Calculated properties

| crystal | symmetry | method | result |
|---|---|---|---|
| Hf2NS2 | R-3m | r2SCAN+rVV10 | volume of the unit cell (hexagonal axes) 256.2 Å³; number of formula units Z 3 |
| GaAl2Sb2As | Imm2 | DFT-PBE | volume of the unit cell (12 atoms) 334.1 Å³ |
| InGa2N3 | P3m1 | PET-OMat-S (machine-learned potential) | volume of the unit cell (Z = 2) 158.0 Å³; volume per atom 13.17 Å³ |
| Ni4AuGa3 | P4/mmm | DFT-PBEsol | volume of the unit cell 98.66 Å³; number of formula units Z 1 |
| Cs3H2F | Cmmm | SOGGA11 | volume of the unit cell 1049 Å³; number of atoms in the cell 24 |
| TaAs (tantalum arsenide) | Fm-3m | SevenNet-l3i5 (machine-learned potential) | volume of the unit cell 144.0 Å³; number of formula units Z 4 |
| Zn8InGa3Mg4 | P-1 | DFT-r2SCAN | volume of the unit cell 274.4 Å³; number of atoms in the cell 16; volume per atom 17.15 Å³ |
| Hg2SSe | P-4m2 | DFT-r2SCAN | volume of the unit cell (4 atoms) 111.6 Å³ |
| 1T-tin diselenide | - | PBE+D3(BJ) | volume of the unit cell 76.72 Å³; number of formula units Z 1 |
| Ti2NiPd5 | I4/mmm | EAM (force field) | volume of the unit cell 244.7 Å³; number of formula units Z 2 |
| Ru4GeSn | P-6 | DFT-PBE | volume of the unit cell 283.4 Å³; number of formula units Z 3 |
| CrMnNi2As2 | P-62m | DFT-PBEsol | volume of the unit cell 229.7 Å³; number of formula units Z 3 |
| Ni2Li | P-3m1 | DFT-PBEsol | volume of the unit cell (3 atoms) 32.37 Å³ |
| LaZnSi | P-6m2 | DFT-HSE06 | volume of the unit cell 68.04 Å³; number of atoms in the cell 3; volume per atom 22.68 Å³ |
| gamma''-NbNi3 | I4/mmm | DFT-r2SCAN | volume of the unit cell 96.40 Å³; number of atoms in the cell 8 |
| NbTi2C2 | R-3m | HISS | volume of the unit cell (hexagonal axes) 182.4 Å³; number of formula units Z 3; volume per atom 12.16 Å³ |